Simulation summary

Within r2SCAN, N on the O site in scandium oxyfluoride [Pnma] (1 in 16) is found to have a substitution energy E_sub of 5.95 eV.
Within PET-MAD-S 1.6+D3(BJ) (machine-learned potential), I on the Se site in FrAu3Se2 (francium gold selenide) [P-3m1] (1 in 12) (remark: doubtful: it relaxed to a cell whose proportions differ from the given one's by over 8%) is found to have a substitution energy E_sub of 0.60 eV.
Within TM, Si on the Sb site (site 1 of 2) in CsRbCd2Sb2 (cesium rubidium cadmium antimonide) [P4mm] (1 in 8) (remark: doubtful: it includes the strain energy of another functional's geometry) is found to have a substitution energy E_sub of 1.60 eV.
Sb substituting for Sn in MgCu4Sn [F-43m] (1 in 4) was studied in LDA (remark: doubtful: it includes the strain energy of another functional's geometry), where its substitution energy E_sub equals 0.25 eV.
Within PBEsol, Mo substituting for Ti (site 1 of 3) in Ti5Si [Cmmm] (1 in 30) is found to have a substitution energy E_sub of 0.21 eV.
Within optPBE-vdW, Ta on the Nb site (12-fold site) in Nb5Te4 (niobium telluride) [I4/m] (1 in 15) (remark: doubtful: it includes the strain energy of another functional's geometry) is found to have a substitution energy E_sub of 0.20 eV.
Zn on the Ag site (next to 11 Ag and 1 As) in Ag8As (silver arsenide) [I4/mmm] (1 in 24) was studied in HSE06 (remark: doubtful: it includes the strain energy of another functional's geometry), where its substitution energy E_sub equals -0.09 eV.
Within r2SCAN, Se on the P site in Ca2Cu4Si3P [P4mm] (1 in 4) is found to have a substitution energy E_sub of 0.12 eV.
Hf substituting for Zr in MgLa2ZrO6 [P21/c] (1 in 4) was studied in PBEsol, where its substitution energy E_sub equals -0.24 eV.
Within r2SCAN, Ta on the Nb site in NaBaHfNbO6 [F-43m] (1 in 4) (remark: doubtful) is found to have a substitution energy E_sub of -0.69 eV.
Within r²SCAN+D3(BJ), Se substituting for Te in Zr3Te2 [I4/mmm] (1 in 10) is found to have a substitution energy E_sub of -0.84 eV.
Fe substituting for Mn in YMn6Sn6 [P6/mmm] (1 in 18) was studied in PBEsol, where its substitution energy E_sub equals -0.09 eV.